{"formula": "Zr4GaC2As", "sg": "P-6m2", "xc": "r²SCAN", "Zr–C nearest-neighbor distance [Å]": 2.33, "Zr–As nearest-neighbor distance [Å]": 2.75, "Zr–Ga nearest-neighbor distance [Å]": 2.96}
{"formula": "Ca2Ni3Cu", "sg": "R-3m", "xc": "r²SCAN", "Ni–Cu nearest-neighbor distance [Å]": 2.53, "Ca–Ni nearest-neighbor distance [Å]": 2.97}